When holes in Sr6SeS5 (space group C2/m) is calculated with HSE06 with spin–orbit coupling, the thermoelectric power (TEP) at 300 K with doping of 1e+18 per cubic centimetre is 526 uV/K, the thermoelectric power (TEP) at 300 K with doping of 1e+19 per cubic centimetre is 329 uV/K, the thermoelectric power (TEP) at 300 K with doping of 1e+20 per cubic centimetre is 151 uV/K and the thermoelectric power (TEP) at 300 K with doping of 1e+21 per cubic centimetre is 58 uV/K. We ran r²SCAN on Mg3NiCu2 (space group Cmmm) and found that its average partial charge on magnesium by Bader partitioning is 1.56 e, its average partial charge on nickel by Bader partitioning is -1.75 e and its average partial charge on copper by Bader partitioning is -1.46 e. We ran r2SCAN+D3(BJ) on TaNbAu3 (space group Cmcm) and found that its average volume per atom is 17 Å3/atom. We ran r²SCAN on Sb substituting for Nb (site 1 of 2) in Nb3CN2 (space group No. 155) (1 of 24 replaced) and found that its DOS within ~0.4 eV of EF is 0.355 states/eV per atom.